{"formula": "Ni2ZnTe3", "sg": "P2_1/m", "xc": "r²SCAN+rVV10", "N(E_F) including spin-orbit coupling [per eV per atom]": 0.62}
{"formula": "Pt3MnLa2Si4", "sg": "P-4m2", "xc": "DFT (r2SCAN)", "logarithmic derivative of the magnetic moment with respect to volume": 0.73, "B [GPa]": 133}